At the r²SCAN level, Pd5Zn3 (No. 65) shows a mean Bader charge (Pd) of -0.31 e and a mean Bader charge (Zn) of 0.52 e. At the r²SCAN+rVV10 level, Sn(BF4)2 (No. 12) shows a gap slope with pressure of -27.0 meV/GPa, a calculated gap slope with log volume of 1.13 eV, a calculated least direct gap slope with log volume of 0.56 eV and a hydrostatic bulk modulus of 41.8 GPa.